DFT results

crystal; symmetry; case; experimental value; method; remark; result
Sr2Pd3; Immm; -; -; HSE06; -; density of states N(E) averaged over approximately E_F ± 0.2 eV 0.279 states/eV per atom
α-cesium chloride; -; -; longitudinal speed of sound 2.809 km/s (CsCl type, 298 K, Hill average from single-crystal constants, ultrasonic pulse), transverse speed of sound 1.586 km/s (CsCl type, 298 K, Hill average from single-crystal constants, ultrasonic pulse), Debye temperature 175 K (from measurements near half the Debye temperature); vdW-DF2; -; "longitudinal sound speed c_l 2.91 km/s; transverse elastic wave velocity 1.62 km/s; θ_Debye 160 K"
Cs2ThW3O12; R-3m; -; -; r²SCAN shifted to the HSE06 gap; -; "n_∞ 2.11; high-frequency dielectric constant ε_∞ 4.46; refractive index at a wavelength of 589 nm 2.20; double refraction at long wavelengths 0.058; double refraction for 589 nm light 0.060; Abbe number 18"
CoRh3Ga2; P4/mmm; -; -; r2SCAN; -; mean imaginary part of the interband dielectric function from 800 to 2500 nm 26
LaPd2Al2; I4/mmm; -; -; r2SCAN; -; "ε′(633 nm) -11; imaginary dielectric function ε_2(633 nm) 11"
CaLa9Cr5Ti5O30; P1; -; -; r²SCAN+U; -; "energy above the ground-state hull 17 meV per atom; mass density 6.25 g/cm³"
cubic Mo (110) on top of trigonal MgCl2 (0001); -; -; -; r²SCAN+rVV10; -; "smallest cross-interface atomic separation 3.29 Å; interface dipole 1.01 eV"
LaTiAs2; R-3m; -; -; r2SCAN; -; "La-5d N(E_F) per eV per La atom 0.29; La-4f N(E_F) per eV per La atom 0.093; Ti-3d N(E_F) per eV per Ti atom 1.17; As-4s N(E_F) per eV per As atom 0.004; As-4p N(E_F) per eV per As atom 0.10"
Pd2CuSn; Pmmm; -; -; HSE06; -; heat of formation -0.49 eV atom⁻¹
Tl2OsO5; P63/m; -; -; r2SCAN; -; "mass density 8.25 g/cm³; decomposition energy (negative if stable) -38 meV per atom; cohesive energy (E_coh) 4.33 eV atom⁻¹"
Bi3SbO7; P-1; V_{O} defect, Wyckoff site 2i, x = 0.47, y = 0.38, z = 0.18; -; HSE06; further charges may be stable; "(2+/0) level relative to the valence band maximum 2.11 eV; (2+/0) level's depth below the conduction band minimum 1.42 eV"
Ba3LaS4; Cmmm; -; -; r²SCAN+rVV10; -; "unscreened Drude plasma energy 3.07 eV; lowest bare plasma energy over all polarisations 2.91 eV; lowest plasmon energy 1.34 eV; interband transition threshold 0.58 eV; optical transparency window width ΔE above the plasmon 2.03 eV; absorptance averaged over the solar spectrum in the opaque limit 72 %"
Mn6GePo4; P4/n; -; -; r²SCAN+rVV10; -; "maximum local moment m_max 4.24 μB; magnetization 0.00 T; lowest energy among non-FM spin configurations, referenced to FM -241 meV per magnetic atom"
SrMo3O6(PO4)2; P21/m; -; -; r²SCAN+U; -; Weiss temperature -225 K
LuAu4; I4/m; -; -; r2SCAN; -; "CIELAB lightness L* 82; CIELAB red-green coordinate a* 0.00; CIE b* 4; metric chroma C*_ab 4"
RbLi2PBr6; R-3; -; -; HSE06; -; calculated lowest direct band-gap energy E_dir 3.711 eV